DFT results

| Crystal | Symmetry | Method | Result |
|---|---|---|---|
| Sb3O2S2 | C2/m | r²SCAN+rVV10 | cell volume 285.3 Å³; number of formula units Z 2; volume per atom 20.38 Å³ |
| ScY3Cs4Se8 | R-3m | r²SCAN+rVV10 | cell volume (hexagonal axes, Z = 3) 1496 Å³ |
| B3Sb2As | Imm2 | DFT (PBEsol) | cell volume V (12 atoms) 197.0 Å³; volume per atom 16.42 Å³ |
| BaNa4P2 | R-3m | DFT (PBEsol) | cell volume (hexagonal axes, Z = 3) 521.2 Å³ |
| zinc-blende carborundum | - | DFT-LDA | cell volume (Z = 4) 81.74 Å³ |
| ZnY3Mg2 | P-3m1 | DFT (PBEsol) | unit cell volume 148.5 Å³; number of atoms in the cell 6; volume per atom 24.75 Å³ |
| HfW4NbC6 | P3m1 | optB88-vdW | volume of the conventional unit cell (Z = 1) 132.7 Å³ |
| Ga4N3P | R3m | GFN1-xTB (tight binding) | volume of the unit cell (hexagonal axes, Z = 3) 372.2 Å³ |
| Al2AuAgS4 | I-4 | hybrid DFT (HSE06) | conventional cell volume (Z = 2) 338.1 Å³; volume per atom 21.13 Å³ |
| CdS | Cm | SevenNet-l3i5 (machine-learned potential) | volume of the conventional unit cell 419.5 Å³; number of atoms in the cell 16 |
| Be4Li2NaKSb3P | Cm | DFT (PBEsol) | volume of the conventional unit cell 461.1 Å³; number of formula units Z 2 |
| cadmium(II) selenide | Cmc21 | DFT-LDA | unit cell volume (Z = 4) 216.7 Å³; volume per atom 27.09 Å³ |
| Al3PAsSb | P3m1 | BLYP | unit cell volume 154.0 Å³; number of atoms in the cell 6; volume per atom 25.67 Å³ |
| FeCo2 | I4/mmm | DFT (r2SCAN) | volume of the unit cell (6 atoms) 67.50 Å³ |
| Ba2Ge2Si | C2/m | DFT (r2SCAN) | unit cell volume 599.8 Å³; number of atoms in the cell 20; volume per atom 29.99 Å³ |
| Tl2CaBr4 | C2/m | SevenNet-l3i5 (machine-learned potential) | unit cell volume (Z = 2) 503.9 Å³ |
| tantalum nickel sulfide | Cmcm | PET-OMAD-S+D3(BJ) (machine-learned potential) | unit-cell volume (32 atoms) 564.1 Å³ |
| PbGe2Si5 | Pmm2 | r²SCAN0+SOC | volume of the conventional unit cell (8 atoms) 179.3 Å³ |
| CaLaAuGa | P-43m | DFT (PBEsol) | unit cell volume 394.5 Å³; number of atoms in the cell 16 |
| K2NaNb3S9 | P3m1 | PET-OMat-S+D3(BJ) (machine-learned potential) | unit cell volume 348.2 Å³; number of formula units Z 1; volume per atom 23.21 Å³ |
| Sc4PTe4 | I4/m | DFT (r2SCAN) | unit cell volume 480.5 Å³; number of formula units Z 2 |
| Au2AgCsSe2 | C2/c | DFT (PBEsol) | volume of the unit cell (24 atoms) 733.1 Å³; volume per atom 30.55 Å³ |
| antimonselite (diantimony triselenide) | - | OFR2 | unit cell volume 546.0 Å³; number of formula units Z 4 |
| cubic GeTe | Fm-3m | PBE+SOC | cell volume (Z = 4) 218.0 Å³ |
| Sn2CaS5 | P-1 | PET-MAD-S 1.6 (machine-learned potential) | conventional cell volume (16 atoms) 393.1 Å³ |
| MgO2 | Pa-3 | DFT-LDA | cell volume V (12 atoms) 108.9 Å³ |
| PtPdCs4H4 | Cmmm | r²SCAN+SOC | cell volume V (Z = 2) 533.0 Å³ |
| InY2SbO7 | Ama2 | DFT (r2SCAN) | volume of the unit cell (Z = 4) 566.1 Å³; volume per atom 12.87 Å³ |
| Na2NiO2 | Cmc21 | r²SCAN+rVV10 | unit-cell volume (Z = 4) 229.6 Å³; volume per atom 11.48 Å³ |
| Au5W | P-62m | DFT (PBEsol) | conventional cell volume (Z = 1) 101.1 Å³ |
| YAuCuSi2 | I-4m2 | DFT-LDA | unit cell volume (Z = 2) 162.9 Å³ |
| Zn6CdSe7 | R3m | PET-OMat-S (machine-learned potential) | volume of the unit cell (hexagonal axes, Z = 3) 1028 Å³ |